Calculated properties

Within r2SCAN+rVV10, cubic Al (100) on a cubic SrTiO3 (100) substrate (remark: this method failed a lab check: work of separation) is found to have a separation work of 1.56 J m-2.

rhombohedral YOF (0001) on a cubic CuCl (111)A substrate was studied in r2SCAN+rVV10, where its separation work equals 0.46 J m-2, its minimum distance across the interface d_min equals 2.32 Å and its interface dipole barrier equals -0.39 eV.

Within r2SCAN+rVV10, cubic Pt (111) on a trigonal Ta2C (01-11) substrate is found to have a separation work of 4.62 J m-2, a minimum distance across the interface d_min of 2.25 Å and a work function difference (Pt minus Ta2C) of 1.29 eV.

Within r2SCAN+rVV10, Fm-3m GeTe(110) on Pmc21 AlInN2(100) [wurtzite (11-20)] is found to have a separation work of 1.19 J m-2, a minimum distance across the interface d_min of 1.84 Å and an interface dipole barrier of 0.40 eV.

Within r2SCAN+rVV10, cubic Co (111) on a hexagonal MoTe2 (0001) substrate, coincidence cell 2 (remark: this method failed a lab check: work of separation) is found to have a separation work of 1.20 J m-2.

cubic Ra (100) on a tetragonal ZrAl3 (001) substrate was studied in r2SCAN+rVV10, where its separation work equals 1.10 J m-2, its minimum distance across the interface d_min equals 3.25 Å and its work function difference (Ra minus ZrAl3) equals -1.96 eV.

Within r2SCAN+rVV10, tetragonal TaO2 (110) on an orthorhombic Ca3SiO (110) substrate (remark: this method failed a lab check: work of separation) is found to have a separation work of 1.91 J m-2.

Within r2SCAN+rVV10, tetragonal Hf2Ge (211) on a cubic TiC (100) substrate is found to have a separation work of 3.08 J m-2, a minimum distance across the interface d_min of 2.11 Å and a work function difference (Hf2Ge minus TiC) of -0.339 eV.

Within r2SCAN+rVV10, orthorhombic CoB (001) on a tetragonal Ti2N (110) substrate is found to have a separation work of 4.96 J m-2, a minimum distance across the interface d_min of 2.20 Å and a work function difference (CoB minus Ti2N) of 1.59 eV.

Within r2SCAN+rVV10, tetragonal MnPt (110) on a monoclinic TaSe3 (10-1) substrate is found to have a separation work of 0.92 J m-2, a minimum distance across the interface d_min of 2.52 Å and a work function difference (MnPt minus TaSe3) of -0.68 eV.

rhombohedral LaSb5O12 (10-14) on a cubic Gd2Ti2O7 (110) substrate was studied in r2SCAN+rVV10, where its separation work equals 1.20 J m-2, its minimum distance across the interface d_min equals 1.89 Å and its interface dipole barrier equals 0.227 eV.

P63/mmc BN(0001) on F-43m GaP(111)A, fit 3 was studied in r2SCAN+rVV10, where its separation work equals 0.372 J m-2, its minimum distance across the interface d_min equals 3.35 Å and its interface dipole barrier equals -0.407 eV.

sinoite-type Si2N2O (110) covered by CoAl (110) was studied in r2SCAN+rVV10 (remark: this method failed its lab check), where its ideal work of separation (W_sep) equals 1.87 J m-2, its work of adhesion Wad (at most 2γ_metal) equals 1.87 J m-2 and its θc equals 107 deg.

Within r2SCAN+rVV10, rhombohedral Bi4Te3 (10-14) on a hexagonal AcCl3 (10-10) substrate is found to have a separation work of 0.286 J m-2, a minimum distance across the interface d_min of 3.01 Å and an interface dipole barrier of -0.101 eV.

Within r2SCAN+rVV10, hexagonal Pd2Si (10-10) on a W (100) [Im-3m] substrate, coincidence cell 3 is found to have a separation work of 4.44 J m-2, a minimum distance across the interface d_min of 2.41 Å and a work function difference (Pd2Si minus W) of 0.296 eV.

Pnma YF3(010) on R3m GeTe(11-20) was studied in r2SCAN+rVV10, where its separation work equals 0.23 J m-2, its minimum distance across the interface d_min equals 2.95 Å and its interface dipole barrier equals 0.05 eV.